Calculated properties

[r2SCAN with spin–orbit coupling] Mn4 P2 Zr1 [#136]: μ_orb of Zr (spins ∥ c) = -0.001 μ_B, Zr orbital magnetic moment (spin quantization axis along a) = -0.002 μ_B
[r2SCAN] Ge2 La1 Pd1 Rh1 [#129]: elastic stiffness C11 = 190 GPa, elastic stiffness C12 = 75.9 GPa, elastic stiffness C13 = 114 GPa, elastic stiffness C33 = 177 GPa, elastic stiffness C44 = 48.4 GPa, elastic stiffness C66 = 10.2 GPa
[SG4] Ag5 Ge2 O6 [#162], V_Ag⁰ (10-fold site), 39-atom cell: density of states N(E) averaged over approximately E_F ± 0.4 eV = 0.126 states/eV per atom
[r2SCAN] Ga1 Rh5 Y6 [#71]: unscreened plasma frequency = 4.28 eV, root mean square (RMS) electron velocity on the Fermi surface = 5.45 ×10⁵ m/s, ρλ = 15.5 ×10⁻¹⁶ Ω m², minimum plasma energy ħω_p = 3.83 eV, maximum plasma energy ħω_p = 4.59 eV, ρλ product along the best axis = 14.0 ×10⁻¹⁶ Ω m²
[r2SCAN+U] F11 Mn1 Sn2 [#5]: average volume per atom = 12.7 Å³ per atom
[r2SCAN] C4 Nb5 Ti1 [#12], V_C⁰, C-rich: ΔE_f = 1.66 eV
[MACE-MPA-0 (machine-learned potential)] Hf5Fe4Au [P4/mmm]: lowest zone-center optical phonon frequency (negative if imaginary) = 29.87 1/cm
[HSE06] C (carbon) [#227], O–vacancy pair moving on the C sublattice, diamond-cubic, singly negative, unpaired electrons: 3 (remark: The lowest form's or the saddle's largest moves, in the smaller cell and then in HSE06, add up to over 0.8 Å, so HSE06's value is less sure; If the spin changes on the way, to 1 unpaired electrons, the barrier in r2SCAN could be as low as 4.81 eV; If the spin changes on the way, to 1 unpaired electrons, the barrier in HSE06 could be as low as 5.16 eV): 3D migration energy barrier E_m = 5.48 eV, energy of the highest saddle point for an impurity jump = 5.48 eV
[r2SCAN+U] BiMn2OsO8 [Cmmm]: average volume per atom = 11.4 Å³ per atom
[r2SCAN+rVV10] P63/mmc La(0001) on Cmcm CrB(111): W_sep = 3.25 J/m², shortest interfacial contact distance = 2.58 Å, interfacial contact potential = -1.75 eV
[r2SCAN+rVV10] Y3Ag4AlS8 [C2/m]: mean Ag Bader volume = 19.2 Å3, mean Y Bader volume = 14.2 Å3, mean Al Bader volume = 5.6 Å3, mean S Bader volume = 25.5 Å3
[r2SCAN] ZnSeO₄·H₂O [#15], at 300 K: 50% quantile of the κ_L-weighted phonon frequency distribution = 55 1/cm
[r2SCAN with HSE06 band edges] Zn2VN3 [Cmc21], interstitial V (remark: further charges may be stable): (+4/+3) CTL above the VBM = 0.68 eV, (+4/+3) CTL below the CBM = 1.67 eV, (+3/+2) CTL above the VBM = 1.32 eV, (+3/+2) CTL below the CBM = 1.02 eV, (+2/+1) CTL above the VBM = 1.78 eV, (+2/+1) CTL below the CBM = 0.56 eV
[r2SCAN+rVV10] K1 Nb1 P1 Se5 [#12]: n-type DOS effective mass = 1.6 mₑ, N_c at room temperature = 5.2e+19 cm^-3, energy offset of the second conduction band from the first = 0.44 eV, effective mass of holes = 6.1 mₑ, DOS effective mass m*_DOS (holes) = 6.4 mₑ, effective density of states for holes at room temperature = 4e+20 cm^-3
[r2SCAN] Ga2 Ni1 Y8 [#12]: bulk elastic modulus = 52 GPa
[PET-MAD-S 1.6 (machine-learned potential)] Au2 Cd1 S3 Se1 Sn1 [#8]: bulk elastic modulus = 42 GPa
[r2SCAN] Hf1 In1 Ir2 [#139]: n(Ir 5d) per atom summed over filled states = 8.0, band center ε_5d − E_F of occupied Ir states = -3.00 eV, n(Hf 5d) per atom summed over filled states = 2.9, band center ε_5d − E_F of occupied Hf states = -3.43 eV, n(In 5s) per atom summed over filled states = 1.1, band center ε_5s − E_F of occupied In states = -7.18 eV
[PBEsol] CoPdGe2Si2 [R-3m]: lowest zone-center optical phonon frequency (negative if imaginary) = 70.16 1/cm, phonon-induced electrical resistivity parallel to the basal plane at room temperature = 18.77 micro-ohm cm, 300 K lattice-scattering resistivity along c = 29.44 micro-ohm cm, total EPC strength λ = 0.398, electron mean free path at room temperature = 8.362 nm
[r2SCAN] La3Mg7Tl4 [Immm]: volumetric mass density = 6.21 g/cm^3, formation energy ΔE_cp relative to the most competing phases = 54 meV atom⁻¹, E_coh per atom = 2.59 eV/atom, DOS at E_F = 0.42 per eV per atom
[r2SCANh] Cd2SiO4 [Fddd]: calculated smallest valence-to-conduction band separation at the same k-point = 3.16 eV
[r2SCAN] Ba2CdPoO6 [Fm-3m]: principal component of the electric field gradient at the barium site = 0.00 ×10²¹ V/m², principal component of the electric field gradient at the cadmium site = 0.00 ×10²¹ V/m², principal component of the electric field gradient at the polonium site = 0.00 ×10²¹ V/m², principal component of the electric field gradient at the oxygen site = 12.6 ×10²¹ V/m², asymmetry parameter of the electric field gradient at O = 0.00, unsigned quadrupole coupling constant (QCC) of O = 7.80 MHz
[r2SCAN] beta-lithium orthoarsenate: longitudinal e_max = 0.71 C/m2, maximum longitudinal piezoelectric strain coefficient = 7.6 pC/N, maximum shear piezoelectric coefficient d = 9.8 pC/N, magnitude of the hydrostatic piezoelectric coefficient d_h = 0.6 pC/N, piezoelectric voltage constant g_33 maximized over crystal orientation = 126 mV m/N, maximum k_t² = 6.9 %
[r2SCAN+U+rVV10] CoFeCl4 [P-42c]: principal component of the electric field gradient at the chlorine site = -9.46 ×10²¹ V/m², asymmetry parameter of the electric field gradient at Cl = 0.89, unsigned quadrupole coupling constant (QCC) of Cl = 18.7 MHz, highest ν_NQR(Cl) = 10.5 MHz
[r2SCAN] Br1 Re3 S4 [#14]: modulus of rigidity = 16.7 GPa, elastic modulus = 39.2 GPa, Poisson ratio = 0.17, volumetric mass density = 6.65 g/cm^3, bulk modulus −V(∂P/∂V) = 15.0 GPa, universal anisotropy index (5G_V/G_R + K_V/K_R − 6) = 4.6